First-principles data

[r²SCAN] LiDyO2 in P21/c: single-crystal elastic constant C11 = 155 GPa, single-crystal elastic constant C12 = 82.5 GPa, single-crystal elastic constant C13 = 92.6 GPa, single-crystal elastic constant C22 = 203 GPa, single-crystal elastic constant C23 = 99.6 GPa, single-crystal elastic constant C33 = 198 GPa
[AM05] Mn2CdSi in #123: D(E) averaged from about 0.2 eV below to about 0.2 eV above E_F = 0.614 states/eV per atom, mean Fermi velocity ⟨v_F⟩ = 3.482 10⁵ m/s, spin polarisation of the electronic states near the Fermi level = -44.06 %, largest atomic spin magnetic moment = 2.197 μB
[HSE06] Sr2AgBiS4 in P2/m: calculated smallest direct gap = 1.83 eV, calculated fundamental gap including spin–orbit effects = 1.34 eV, calculated smallest same-k valence-to-conduction gap with SOC = 1.34 eV
[r2SCAN with spin–orbit coupling] V2Se3 in #1: spin magnetisation = 0.44 T